compound & theory & remark & electronic dielectric constant & static dielectric constant \\
\hline
amorphous (HfO$_{2}$)$_{0.667}$(Sc$_{2}$O$_{3}$)$_{0.333}$ & r2SCAN+rVV10 & a learned potential made the glass & 4.37 & 20.4 \\